{"formula": "trigonal Mg2HgZn3S6", "sg": "P3m1, trigonal", "xc": "DFT-PBEsol", "unit cell volume [Å³]": 255.2, "number of atoms in the cell": 12}
{"formula": "cubic TaNbWMo", "sg": "F-43m, cubic", "xc": "PET-MAD-S 1.6 (machine-learned potential)", "unit cell volume [Å³]": 269.9, "number of formula units Z": 4, "volume per atom [Å³]": 16.87}
{"formula": "zinc-blende cadmium sulphide", "sg": "F-43m, cubic", "xc": "DFT-PBEsol", "unit cell volume (Z = 4) [Å³]": 197.6, "volume per atom [Å³]": 24.70}
{"formula": "tetragonal La4ScGa5", "sg": "P4/mmm, tetragonal", "xc": "DFT-r2SCAN", "unit cell volume [Å³]": 250.5, "number of formula units Z": 1}
{"formula": "monoclinic La2Fe2AlSiC", "sg": "Cm, monoclinic", "xc": "r2SCAN+rVV10", "unit cell volume [Å³]": 253.1, "number of formula units Z": 2}
{"formula": "monoclinic Y3LuGa4", "sg": "Cm, monoclinic", "xc": "DFT-r2SCAN", "unit cell volume [Å³]": 374.9, "number of formula units Z": 2}
{"formula": "orthorhombic GeSc2SeTe3", "sg": "Imm2, orthorhombic", "xc": "DFT (LDA)", "unit cell volume (14 atoms) [Å³]": 360.2, "volume per atom [Å³]": 25.73}
{"formula": "perovskite BaUS3", "xc": "r2SCAN+rVV10", "unit cell volume [Å³]": 561.6, "number of formula units Z": 4}